{"compound": "La3Ir4Ge16", "space_group": "No. 139", "method": "r2SCAN meta-GGA", "crystallographic density D_x [g/cm3]": 8.46, "cohesive energy [eV per atom]": 4.89, "density of states at the Fermi level [per eV per atom]": 0.342}
{"compound": "samarium vanadate (SmVO4)", "space_group": "No. 141", "method": "r2SCAN, of the electrons alone, at long wavelengths", "refraction index": 1.987, "Δn": 0.199}
{"compound": "Cd2SSe", "space_group": "P-4m2", "method": "GGA-PBEsol", "hole effective mass (harmonic mean over directions) [m₀]": 0.206}
{"compound": "Fe3Se4", "space_group": "Pmm2", "expt.": "Fe3Se4 (monoclinic, pseudo NiAs type, C2/m): density 6.52 g/cm³ (powder, 293 K, X-ray density from cell, neutron diffraction)", "method": "r2SCAN meta-GGA", "crystallographic density D_x [g/cm3]": 4.75, "cohesive energy [eV per atom]": 3.78}
{"compound": "MgInBiH", "space_group": "No. 129", "method": "r2SCAN meta-GGA", "average volume per atom [A^3/atom]": 20.4}
{"compound": "calcite-type scandium borate", "method": "HSE06 hybrid DFT", "calculated band gap [eV]": 6.29}
{"compound": "NaFe2F6", "space_group": "No. 5", "method": "r2SCAN+U", "remark": "the magnetic order is undecided", "total magnetic moment per atom [Bohr magnetons per atom]": 0.50}
{"compound": "Cs6PtTe2", "space_group": "No. 225", "method": "GGA-PBE", "average volume per atom [A^3/atom]": 50.2}
{"compound": "BeCN2", "space_group": "No. 36", "method": "HSE06 hybrid DFT", "formation enthalpy [eV per atom]": -0.54}
{"compound": "VWC", "space_group": "No. 31", "method": "r2SCAN meta-GGA", "lowest optical phonon frequency at Γ (imaginary shown as negative) [1/cm]": 135.4}
{"compound": "Ge2SiO6", "space_group": "No. 12", "method": "r2SCAN+rVV10", "K_0 [GPa]": 96}
{"compound": "barium titanate (BaTiO3)", "space_group": "No. 221", "system": "on the lattice of SrTiO3", "expt.": "unstrained BaTiO3 (P4mm): electronic permittivity 5.4, size of the birefringence 0.07 (single crystal); unstrained BaTiO3 (cubic perovskite, Pm-3m): refractive index 2.4 (single crystal, paraelectric phase)", "method": "GGA-PBEsol", "lowest optical phonon frequency at Γ (imaginary shown as negative) [1/cm]": 98.74, "mean high-frequency relative permittivity": 6.689, "directionally averaged long-wavelength refractive index": 2.586, "n_e − n_o": 0.000}
{"compound": "Al2SeS", "system": "sheet, on the lattice of Ga2SeS", "method": "HSE06@PBE", "calculated band gap [eV]": 2.93}
{"compound": "YCoIrB2", "space_group": "I-4m2", "method": "r2SCAN meta-GGA", "total magnetic moment per atom [Bohr magnetons per atom]": 0.00}
{"compound": "LiPt2In", "space_group": "No. 139", "method": "phonons alone in r2SCAN, at 300 K", "electronic mean free path ℓ at T = 300 K calculated with r²SCAN [nm]": 26.5}
{"compound": "Rb2K5MgSn", "space_group": "No. 187", "method": "r2SCAN meta-GGA", "formation enthalpy [eV per atom]": -0.07}